Formula; Space group; Functional; Result
EuGa2; No. 191; r2SCAN; "unit cell volume 71.25 Å³; number of formula units Z 1"
NbTcO4; Pc; r2SCAN; conventional cell volume (Z = 2) 135.5 Å³